Calculated properties

Task: estimate the r2SCAN result for Co$_4$GaGe$_3$Y$_2$ (P-4m2, tetragonal).
Answer: V$_{zz}$(Y) 2.57 ×10²¹ V/m², Y-site field-gradient asymmetry parameter 0.47, V$_{zz}$(Ga) -5.32 ×10²¹ V/m², Ga-site field-gradient asymmetry parameter 0.03, abs(C$_Q$) for Ga 22.0 MHz and Ga NQR frequency ν$_{NQR}$ (highest line) 11.0 MHz

Task: estimate the r2SCAN+rVV10 with HSE06 band edges result for Li on Sr's site in Sr3Te2S (I4/mmm) (site 2a at 0 0 0) (remark: further charges may be stable).
Answer: emission FWHM at room temperature for electron capture in charge state 0 0.37 eV